Simulation summary

- TlMgCl3 (space group Pnma): DFT (r2SCAN) unit-cell volume (Z = 4) 519.2 Å³
- Hf5Cd4Al (space group P4/mmm): r²SCAN+SOC unit-cell volume (10 atoms) 202.6 Å³, volume per atom 20.26 Å³
- InGaSb2 (space group P3m1): SevenNet-l3i5 (machine-learned potential) unit-cell volume 132.9 Å³, number of formula units Z 1
- NbRh3Ga2 (space group P4/mmm): MS-PBEl unit-cell volume 85.34 Å³, number of formula units Z 1
- Zr3TiC (space group Pm-3m): DFT (LDA) unit-cell volume (5 atoms) 89.68 Å³
- NbOs3 (space group Pm-3m): hybrid DFT (HSE06) unit-cell volume 58.75 Å³, number of formula units Z 1
- PdRuF6 (space group R-3): DFT (PBEsol) unit-cell volume (hexagonal axes) 307.6 Å³, number of atoms in the cell 24
- Mg2CoO4 (space group Fd-3m): r²SCAN+U unit-cell volume 574.6 Å³, number of atoms in the cell 56
- SrNbO2Se (space group P4/mmm): DFT (LDA) unit-cell volume (5 atoms) 83.62 Å³
- AgTaF6 (space group Ia-3): r²SCAN+rVV10 unit-cell volume 900.5 Å³, number of formula units Z 8, volume per atom 14.07 Å³
- BaMnPF (space group P4/nmm): hybrid DFT (HSE06) unit-cell volume 174.4 Å³, number of formula units Z 2, volume per atom 21.80 Å³
- Ca2La4Co3Ni (space group Cm): DFT (PBEsol) unit-cell volume 493.1 Å³, number of formula units Z 2
- Fe3Pt4Ag (space group P4/mmm): DFT (r2SCAN) unit-cell volume (Z = 1) 115.8 Å³
- CsZnTiCl6 (space group C2): r²SCAN+U+rVV10 unit-cell volume (Z = 2) 541.3 Å³, volume per atom 30.07 Å³
- NbRhPtCu (space group I-4m2): PET-MAD-S 1.6 (machine-learned potential) unit-cell volume 116.2 Å³, number of atoms in the cell 8
- PtCd3Ag (space group Cm): DFT (r2SCAN) unit-cell volume 183.5 Å³, number of atoms in the cell 10
- rock-salt CaTe (space group Fm-3m): DFT (PBE) unit-cell volume (8 atoms) 260.8 Å³
- CoNi5 (space group P2/m): EAM (force field) unit-cell volume (Z = 1) 67.41 Å³
- Cd3MgS4 (space group Amm2): PET-OMat-S (machine-learned potential) unit-cell volume 405.8 Å³, number of formula units Z 2, volume per atom 25.36 Å³
- NaMgHBr2 (space group Pmmm): PBEsol+D3(BJ) unit-cell volume 101.0 Å³, number of atoms in the cell 5, volume per atom 20.20 Å³
- MgZnSSe (space group P3m1): MACE-MPA-0 (machine-learned potential) unit-cell volume 377.6 Å³, number of formula units Z 4, volume per atom 23.60 Å³
- FeO (space group Pm-3m): r²SCAN+U unit-cell volume 66.18 Å³, number of formula units Z 3
- LuCo3B2 (space group P6/mmm): vdW-DF2 unit-cell volume (Z = 1) 67.56 Å³, volume per atom 11.26 Å³
- MnCo5Ga6 (space group Cmmm): DFT (PBEsol) unit-cell volume (24 atoms) 278.5 Å³